Computed values

KPdCrF6 in Imma was studied in r²SCAN+U, where its magnetic moment equals 1.00 μB/formula unit. Within r²SCAN, trigonal BO4RbTi in P3 is found to have a magnetic moment of 0.00 μB/formula unit. cubic monocalcium silicate perovskite in Pm-3m was studied in r²SCAN, where its magnetic moment equals 0.00 μB/formula unit. orthorhombic CdMnO4Ti in Imma was studied in r²SCAN, where its magnetic moment equals 0.00 μB/formula unit.